Within r2SCAN meta-GGA, InCdRh₂ (space group #225) is found to have a reflectivity for light of wavelength 450 nm of 50 %, a reflectivity for light of wavelength 550 nm of 54 %, a reflectivity for light of wavelength 633 nm of 57 % and a reflectivity for light of wavelength 650 nm of 57 %.
palmierite-type Nb₂Ba₃O₈ ((0001)-plane biaxial strain: +1%) was studied in PET-OMat-S+D3(BJ) (machine-learned potential), where its ΔE vs. the undeformed cell equals 1.017 meV atom⁻¹ and its mean in-plane stress (negative in compression) equals 0.901 GPa.
PdTa (space group #123) was studied in SevenNet-0 (machine-learned potential), where its mean atomic volume equals 17 Å^3/atom.
Within MACE-MPA-0 (machine-learned potential), TaSc₂LiO₆ (space group #146) ((0001)-plane biaxial strain: +0.75%) (remark: without LO-TO splitting) is found to have a top zone-centre optical mode of 722 cm-1.
Within r2SCAN+rVV10, Mg₃Rb₄Br₁₀ (space group #139) is found to have an energy separation ΔE to the next valence band of 0.00 eV.
K2NaAlSb2 (space group Ibam) was studied in r2SCAN+rVV10, where its bulk modulus K equals 22 GPa.
Within r2SCAN meta-GGA, Sr2Zn3Ga5 (space group P-4m2) is found to have an optical dielectric constant (real part, 633 nm) of -6.9 and a dielectric loss factor ε″ at 633 nm wavelength of 24.
Mobile electrons in InPS₄ (space group #82) was studied in r2SCAN+SOC, where its Seebeck coefficient at 300 K and a carrier concentration of 1e+18 cm⁻³ equals -492 μV/K, its Seebeck coefficient at 300 K and a carrier concentration of 1e+19 cm⁻³ equals -309 μV/K, its Seebeck coefficient at 300 K and a carrier concentration of 1e+20 cm⁻³ equals -171 μV/K and its Seebeck coefficient at 300 K and a carrier concentration of 1e+21 cm⁻³ equals -65 μV/K.
ZrHf₂Ge₂ (space group #127) was studied in the Boltzmann equation for a metal (r2SCAN, scaled by Ziman's formula, with PBEsol's spin-orbit correction), where its phonon contribution to the resistivity at 77 K from Ziman's formula with the r2SCAN functional and any spin-orbit coupling (SOC) correction equals 6.85 μΩ cm.
Within r2SCAN+rVV10, AmAuCsSe₃ (space group #63) is found to have an Au 5d partial density of states at the Fermi level per eV per Au atom of 0.19, an Am 6d partial density of states at the Fermi level per eV per Am atom of 0.070, an Am 5f partial density of states at the Fermi level per eV per Am atom of 1.02 and a Se 4p partial density of states at the Fermi level per eV per Se atom of 0.32.
Th₂CN (space group #166) was studied in r2SCAN+rVV10, where its formation energy per atom equals -1.1 eV atom⁻¹.
Within r2SCAN meta-GGA, NbPd2Pt5 (space group I4/mmm) is found to have a magnitude of the Pd quadrupole coupling constant of 23.1 MHz and a frequency of the uppermost Pd NQR line of 6.93 MHz.
Pd₁₄PtFe (space group #38) was studied in HSE06 hybrid DFT, where its magnetic moment equals 0.6 μ_B/atom.
Pd₃MgSr₂Sb₄ (space group #115) was studied in r2SCAN meta-GGA, where its bulk modulus K equals 72 GPa.
La3Tm (space group P63/mmc) was studied in r2SCAN meta-GGA (remark: 4f moments left out; the magnetic order is undecided), where its magnetic moment equals 0.1 μ_B/atom.
CsMnZr6I14 (space group Cmce) was studied in r2SCAN+rVV10, where its magnetic moment equals 0.0 μ_B/atom.
ZrAsS (space group #71) was studied in r2SCAN meta-GGA, where its interband ε_2 at 0.5 eV equals 14, its interband ε_2 at 0.75 eV equals 11, its interband ε_2 at 1 eV equals 9.0, its interband ε_2 at 1.25 eV equals 7.8, its interband ε_2 at 1.5 eV equals 8.3 and its interband ε_2 at 2 eV equals 21.
Within r2SCAN meta-GGA, CuP₂O₆ (space group #15) (remark: has imaginary modes) is found to have a min. phonon freq. (imag. as negative) of -71 cm-1, a maximum phonon wavenumber of 1337 cm-1 and an ω_LO,max at Γ of 1335 cm-1.
CuAgCa₂F₈ (space group #2) was studied in r2SCAN meta-GGA, where its E_hull equals 37 meV atom⁻¹, its crystal binding energy relative to isolated atoms equals 4.39 eV atom⁻¹ and its ρ equals 4.21 g/cm³.
InYSe₂ (space group #160) was studied in r2SCAN and r2SCAN+rVV10 (remark: signs depend on the cell's orientation), where its ionic contribution to the Pockels coefficient r22 equals -7.25 pm/V, its ionic contribution to the Pockels coefficient r33 equals 5.78 pm/V, its ionic contribution to the Pockels coefficient r51 equals -1.14 pm/V and its ionic contribution to the Pockels coefficient r13 equals 1.94 pm/V.
Within r2SCAN meta-GGA, FeMnN₂ (space group #115) is found to have a largest atomic magnetic moment of 3.21 μB, a magnetization of 0.27 T and a magnitude of the spin polarisation of the Fermi-level density of states of 86 %.
Within r2SCAN with HSE06 band edges, a Cu substitutional on Zn in ZnS (space group #156) (on the 1b lattice site, (x, y, z) = (1/3, 2/3, 0.75)) (remark: further charges may be stable) is found to have an E_ZPL (electron capture, initial charge 0) of 2.19 eV, a relaxation energy for electron capture in charge state 0 of 0.23 eV, an average phonon energy for electron capture in charge state 0 of 34 meV, a lower limit on the Huang–Rhys factor for electron capture by a center of charge 0 of 6.7, a classical energy barrier to non-radiative electron capture by the defect in charge state 0 of 4.23 eV and an emission peak energy for radiative electron capture in charge state 0 of 1.96 eV.
Within r2SCAN+U, Mn₂ZnO₆ (space group #162) (at 300 kelvin) (remark: metallic, and in good metals electrons carry most of the heat; the lattice part leaves out scattering by electrons, so may be too high) is found to have a κ_ph of 6.9 W/(m·K), a κ_lat without phonon-isotope scattering of 6.9 W/(m·K), a κ_L at 100 nm grain size of 4.9 W/(m·K), a lattice heat diffusivity of 2.1 mm²/s, a C_V of 3.23 MJ/(m³ K) and a heat-capacity-weighted mean anharmonic linewidth relative to frequency (%) of 2.3.
The (001) surface of Ba3Te4O11 (space group P-1) (ending in Te over BaO3) was studied in r2SCAN meta-GGA, where its outward relaxation of surface Te atoms relative to the slab center equals 0.12 Å.